With r2SCAN+rVV10, we obtain for C25H34O3 (P1) an E_hull of 138 meV per atom, an energy of cohesion of 4.69 eV per atom and a density of 1.24 g/cc.
Calculations on BaS4O13 (C2/c) with r2SCAN yield a mean onsite force constant of the barium atoms of 83 N/m, a mean onsite force constant of the sulfur atoms of 1245 N/m and a mean onsite force constant of the oxygen atoms of 399 N/m.
Calculations on La2MgGeO6 (R-3) (at 300 K) with r2SCAN yield a lattice thermal conductivity κL of an individual 100 nm crystallite along the a axis of 2.3 W/(m·K), a single-grain lattice thermal conductivity κl (b axis, 100 nm grain) of 2.3 W/(m·K) and a lattice contribution to the thermal conductivity along c within one grain of size 100 nm of 3.1 W/(m·K).
With r2SCAN+rVV10, we obtain for the Ni3S2 (10-11) [R32]/Si3Ge (110) [P-4m2] [diamond structure (100)] interface a shortest nearest-neighbour distance across the interface of 2.28 Å and an interface dipole potential step ΔV of -0.04 eV.
Calculations on Ir2CoPt (P4mm) (spins up-up-down-down) with PBEsol (remark: doubtful) yield an energy referenced to the solution from a parallel initial spin alignment of 48.19 meV per Co atom.
Calculations on FeMoCo16 (C2/m) with HISS yield a magnetization M of 1.90 μB/atom.
With r2SCAN+rVV10, we obtain for the single-layer ZrS2/TaSe2 interface a work per unit area to rigidly separate the interface of 0.258 J m-2, an interlayer distance of 3.324 Å, a contact work function of 5.570 eV and a vacuum level (VL) shift due to the added sheet of 0.038 eV.
With rev-vdW-DF2, we obtain for VTe2 (R3m) (at 0.5 GPa) a relative change in volume ΔV/V0 of -1.363 %.
Calculations on SiSn (C2) with HSE06 yield a computed maximum bandgap in the neighbourhood of the Fermi energy of 0.388 eV and a computed energy gap between occupied and unoccupied states of 0.388 eV.
With HSE06, we obtain for ordered KMg0.5Zn0.5AuSe2 (C222) (remark: doubtful: the cell and its end members may not have kept one structure) an energy of mixing ΔE_mix (reference states: KMgAuSe2 and KZnAuSe2, both in space group P2/c) of 5.128 meV per atom.
Experimentally, CuI (γ, F-43m) has a hole mass of 1.4 m_e. With r2SCAN+rVV10, we obtain for CuI (P-3m1) an ab-plane hole mass of 2.0 m0 and a m*h,∥c of 3.0 m0.
Calculations on the (100) surface of Na2Ti4O9 (C2/m) with r2SCAN+U yield a surface IP of 5.84 eV.